Computed values

Within MACE-MPA-0+D3(BJ) (machine-learned potential), rhombohedral AlBiO3 (R3m) is found to have a cell volume (hexagonal axes) of 170.7 Å³ and a number of atoms in the cell of 15.